{"formula": "monoclinic Ba2K3O6Pa", "sg": "C2/m", "xc": "r2SCAN shifted to the HSE06 gap", "refractive index at 589 nm normal to the ab plane": 1.78, "index of refraction for a-polarized light (589 nm)": 1.84, "b-axis refractive index at 589 nm": 1.85}
{"formula": "hexagonal LiO2Ta", "sg": "P63/mmc", "xc": "r2SCAN shifted to the HSE06 gap", "RI at 589 nm (polarization ⊥ c)": 3.17, "n_c(589 nm)": 2.10}
{"formula": "tetragonal BiCrO6Ti", "sg": "P42nm", "xc": "r2SCAN+U shifted to the HSE06 gap", "RI at 589 nm (polarization ⊥ c)": 2.53, "n_c(589 nm)": 2.75}
{"formula": "orthorhombic F4K2ORu", "sg": "Pbam", "xc": "r2SCAN shifted to the HSE06 gap", "index of refraction for a-polarized light (589 nm)": 1.60, "b-axis refractive index at 589 nm": 1.58, "n_c(589 nm)": 3.86}
{"formula": "KVO(SO4)2", "sg": "P212121", "xc": "r2SCAN shifted to the HSE06 gap", "index of refraction for a-polarized light (589 nm)": 1.93, "b-axis refractive index at 589 nm": 1.79, "n_c(589 nm)": 1.84}
{"formula": "monoclinic Cl6HfHg3S2", "sg": "P21/c", "xc": "r2SCAN+rVV10 shifted to the HSE06 gap", "refractive index nearly perpendicular to (100) at a wavelength of 589 nm": 2.11, "n at 589 nm along the indicatrix axis 8° from the crystallographic c axis": 2.23, "b-axis refractive index at 589 nm": 2.25}
{"formula": "BaP2TeO8", "sg": "R32", "xc": "r2SCAN shifted to the HSE06 gap with spin–orbit coupling", "RI at 589 nm (polarization ⊥ c)": 1.96, "n_c(589 nm)": 2.00}
{"formula": "monoclinic NdAsO4 (neodymium orthoarsenate)", "sg": "P21/c", "xc": "r2SCAN shifted to the HSE06 gap", "b-axis refractive index at 589 nm": 1.85, "refractive index at 589 nm nearly normal to the ab plane": 1.86, "index of refraction at 6° to the a-axis for a wavelength of 589 nm": 1.91}
{"formula": "SrCu2(BO3)2", "sg": "I-42m", "xc": "r2SCAN shifted to the HSE06 gap", "RI at 589 nm (polarization ⊥ c)": 1.84, "n_c(589 nm)": 1.61}
{"formula": "trigonal O8P2Tl2Zr", "sg": "P-3", "xc": "r2SCAN shifted to the HSE06 gap", "RI at 589 nm (polarization ⊥ c)": 1.84, "n_c(589 nm)": 1.82}
{"formula": "tetragonal As2Ba2O2Zn3", "sg": "I4/mmm", "xc": "r2SCAN shifted to the HSE06 gap", "RI at 589 nm (polarization ⊥ c)": 3.09, "n_c(589 nm)": 3.31}
{"formula": "monoclinic C14H10Ag2N2O9", "sg": "C2/c", "xc": "r2SCAN+rVV10 shifted to the HSE06 gap", "refractive index nearly perpendicular to (100) at a wavelength of 589 nm": 1.70, "b-axis refractive index at 589 nm": 2.00, "n at 589 nm along the indicatrix axis 8° from the crystallographic c axis": 2.05}